{"formula": "ThIrSn", "sg": "P-62m, hexagonal", "xc": "phonons alone in r2SCAN, at 300 K", "electron MFP at room temperature from r²SCAN [nm]": 11.8}
{"formula": "LuYSb2", "sg": "R-3m, rhombohedral", "xc": "phonons alone in r2SCAN, at 300 K", "electron MFP at room temperature from r²SCAN [nm]": 33.5}
{"formula": "MoBeB", "sg": "P63/mmc, hexagonal", "xc": "phonons alone in r2SCAN, at 300 K", "electron MFP at room temperature from r²SCAN [nm]": 10.0}
{"formula": "ScRuSi", "sg": "P-62m", "xc": "phonons alone in r2SCAN, at 300 K", "electron MFP at room temperature from r²SCAN [nm]": 4.1}
{"formula": "BaTlSn", "sg": "P3m1", "xc": "phonons alone in r2SCAN, at 300 K", "electron MFP at room temperature from r²SCAN [nm]": 3.5}
{"formula": "CoNi2Be2Si2", "sg": "R-3m, rhombohedral", "xc": "phonons alone in r2SCAN, at 300 K", "electron MFP at room temperature from r²SCAN [nm]": 33.6}
{"formula": "La3AlCl3", "sg": "Pm-3m", "xc": "phonons alone in r2SCAN, at 300 K", "electron MFP at room temperature from r²SCAN [nm]": 15.8}
{"formula": "LiPdF2", "sg": "R-3m, rhombohedral", "xc": "phonons alone in r2SCAN, at 300 K", "electron MFP at room temperature from r²SCAN [nm]": 26.7}